H$_2$InPO$_5$ (space group P$\bar{1}$), (001) surface, film 13.0 angstroms in thickness by r²SCAN → specific surface energy 0.41 J/m2
MAX-phase GaTi$_2$N, (20$\bar{2}$1) surface by r²SCAN → specific surface energy 1.90 J/m2